compound & symmetry & system & method & remark & result \\
\hline
KZnAs & No. 187 & - & HSE06 & - & a-axis length 4.226 Å; lattice constant c 5.228 Å; ρ_calc 3.683 g cm⁻³; average nearest-neighbor distance 2.819 Å \\
AgPt2Si & No. 12 & - & PBEsol & - & ΔEf -0.32 eV per atom \\
SrMg9Zn2 & I41/amd & - & r²SCAN & - & Sr-4d N(EF) per eV per Sr atom 0.76; Zn-3d N(EF) per eV per Zn atom 0.003 \\
Tl3VCl6 & No. 14 & - & r²SCAN+U+rVV10 & - & occupation n_6s per Tl atom 1.9; thallium 6s band centre (filled states only, valence band top at zero) -3.46 eV; occupation n_6p per Tl atom 0.8; occupation n_3d per V atom 3.4; vanadium 3d band centre (filled states only, valence band top at zero) -2.02 eV; occupation n_3p per Cl atom 5.4 \\
Fe6GaSi & No. 166 & - & LDA & - & largest on-site spin moment 2.487 Bohr magnetons \\
Sc6Co2Ge & Immm & (101) surface, no spin & r²SCAN & - & surface energy σ 1.42 J/m^2 \\
Ra2PaP3 & No. 12 & - & r²SCAN+rVV10 & - & theoretical smallest direct gap 0.91 eV; theoretical fundamental gap including spin–orbit effects 0.67 eV \\
P-62m Pd2Si(11-21) on R-3c Ga2O3(01-12) & - & - & r²SCAN+rVV10 & - & smallest cross-interface atomic separation 1.68 Å; interfacial dipole shift 0.49 eV \\
Sr2Rh3O8 & C2/m & - & r²SCAN & - & electric field gradient Vzz at Sr -6.68 ×10²¹ V/m²; asymmetry parameter of the electric field gradient at Sr 0.45; absolute value of eQV_zz/h at the strontium nucleus 49.3 MHz; highest nuclear quadrupole resonance frequency of strontium 8.08 MHz \\
CdBe4S4Se & No. 119 & - & HSE06 & - & theoretical Eg^dir 3.749 eV; directionally averaged hole effective mass (harmonic mean) 0.502 m_0 \\
NiP2Se6 & No. 5 & p-type carriers & r²SCAN + spin-orbit coupling & The undoped crystal's own electrons and holes change the coefficient by 10 μV/K or more up to 10¹⁸ per cm³ at 300 K, up to 10²⁰ at 600 K and up to 10²¹ at 900 K, and the second set's often at heavier doping and lower temperature too. Those values, of which some even have their sign reversed, hang on the gap, and on giving electrons and holes the same relaxation time. r2SCAN usually makes a gap too narrow. HSE06 gives these bands a gap of 0.56 eV & Seebeck coefficient at 300 K and a carrier concentration of 1e+18 cm⁻³ 278 uV/K; Seebeck coefficient at 300 K and a carrier concentration of 1e+19 cm⁻³ 269 uV/K; Seebeck coefficient at 300 K and a carrier concentration of 1e+20 cm⁻³ 131 uV/K; Seebeck coefficient at 300 K and a carrier concentration of 1e+21 cm⁻³ 78 uV/K \\
La2Pd6AuB & No. 12 & - & r²SCAN & - & incompressibility 104 GPa \\
Imma NiFe2O4(100) [spinel (110)] on P-4m2 AlInAs2(112) [zincblende (110)] & - & - & r²SCAN+rVV10 with HSE06 band edges & - & valence-band edge of NiFe2O4 above that of AlInAs2 -1.30 eV; conduction-band edge of NiFe2O4 above that of AlInAs2 -0.19 eV \\
Sc6SnP2Se3 & No. 12 & - & r²SCAN & - & reflectivity at 450 nm 32 %; reflectivity at 550 nm 35 %; reflectivity at 633 nm 39 %; reflectivity at 650 nm 39 % \\
α-plumbous oxide & No. 129 & Sr_Pb center, growth conditions giving the lowest defect formation energy & r²SCAN+rVV10 with HSE06 band edges & - & formation energy (charge 0, Fermi level at VBM) 0.71 eV \\
Li2TlSb & No. 225 & - & r²SCAN shifted to the HSE06 gap & - & absorption coefficient at 589 nm from direct transitions 120 per μm; ideal solar cell efficiency for a 0.5 μm thick absorber with direct absorption only 14.2 % \\
C11H6ClMnO4S & P-1 & - & r²SCAN+rVV10 & - & occupation n_3d per Mn atom 6.0; manganese 3d band centre (filled states only, valence band top at zero) -1.73 eV; occupation n_1s per H atom 0.7; hydrogen 1s band centre (filled states only, valence band top at zero) -5.73 eV; occupation n_2p per C atom 2.6; carbon 2p band centre (filled states only, valence band top at zero) -5.09 eV \\
BaSrIn4O8 & Pm & at 8 GPa & optB88-vdW & - & theoretical band-gap energy 2.27 eV \\
non-crystalline SiAlYOx (Si:Al:Y = 70:18:12) & - & - & a learned potential & - & volumetric mass density 2.618 g cm⁻³; atomic density 69.365 atoms/nm³; cation coordination number (average) 4.305 \\
C9H18ClN & No. 4 & - & r²SCAN+rVV10 & - & distance to the convex hull 127 meV atom⁻¹; energy of cohesion 4.23 eV per atom; ρ_calc 1.24 g cm⁻³ \\
Ho2Sn2O7 & Fd-3m & - & r²SCAN & - & electron DOS mass 0.35 m_0; m*_DOS,h 4.46 m_0; minimum energy separation to the next conduction band for states near the CBM 1.73 eV; smallest principal value of the conduction-band effective mass tensor 0.36 m_0; maximum directional electron effective mass 0.36 m_0; energy of the lowest opposite-spin conduction state above the conduction band minimum 0.00 eV \\
ZnMoO3 & No. 15 & - & r²SCAN+U & - & energy of the lowest non-altermagnetic order relative to the lowest altermagnetic order -41.0 meV per magnetic atom \\
BaTi6O13 & P-1 & Sc on Ti's site & the study of a defect (r²SCAN, against HSE06's band edges) & - & formation energy of the defect with the Fermi level at mid-gap, under growth conditions that favour it 0.74 eV \\
ZnGeAsP & Cc & - & r²SCAN & signs depend on the cell's orientation & ionic Pockels coefficient r23 0.57 pm/V; ionic Pockels coefficient r13 -0.59 pm/V; ionic Pockels coefficient r42 0.56 pm/V; ionic Pockels coefficient r51 -0.58 pm/V; ionic Pockels coefficient r11 0.10 pm/V; ionic Pockels coefficient r21 0.13 pm/V \\
Ba3In2O6 & I4/mmm & - & r²SCAN & doubtful & R(589 nm) 17.31 % \\
Sr2InGaS5 & Cmc21 & - & r²SCAN & - & absolute value of eQV_zz/h at the gallium nucleus 16.6 MHz; highest nuclear quadrupole resonance frequency of gallium 8.87 MHz \\
NbF4 & I4/mmm & at 300 K & r²SCAN+rVV10 & - & median phonon mean free path for heat conduction 4.5 nm; median phonon group velocity (heat-carrying modes) 4.5 km s⁻¹; median relaxation time of heat-carrying phonons 1.1 ps \\
WCu4Al3 & P4/mmm & - & PBEsol & - & N(E) within ~0.2 eV of EF 0.272 states/eV per atom \\
(0001) ScInTe3 surface & No. 160 & - & r²SCAN & - & surface energy σ 0.08 J/m^2 \\
MgSc2HfO6 & No. 146 & p-type carriers & r²SCAN + spin-orbit coupling & The holes are so heavy that they may hop rather than move in bands, which the calculation assumes & Seebeck coefficient at 300 K and a carrier concentration of 1e+18 cm⁻³ 828 uV/K; Seebeck coefficient at 300 K and a carrier concentration of 1e+19 cm⁻³ 630 uV/K; Seebeck coefficient at 300 K and a carrier concentration of 1e+20 cm⁻³ 432 uV/K; Seebeck coefficient at 300 K and a carrier concentration of 1e+21 cm⁻³ 238 uV/K \\
NiPt3Zn4 & No. 139 & - & r²SCAN & - & absolute value of eQV_zz/h at the zinc nucleus 6.37 MHz; highest nuclear quadrupole resonance frequency of zinc 1.77 MHz \\
GaN(10-10)–LaPt2 interface & - & - & r²SCAN with HSE06 band edges & this method failed its lab check & n-SBH 1.39 eV; p-SBH 1.76 eV \\